DFT results

Compound & Symmetry & Theory & Result \\
\hline
AgPdO₂ & P2/m, No. 10 & HSE06 with spin–orbit coupling & Seebeck coefficient at zero doping and T = 600 K -458 μV/K; Seebeck coefficient at zero doping and T = 900 K -371 μV/K \\
Cd₃BeTe₄ & P4̄3m, No. 215 & r2SCAN with spin–orbit coupling & Seebeck coefficient at zero doping and T = 900 K -550 μV/K \\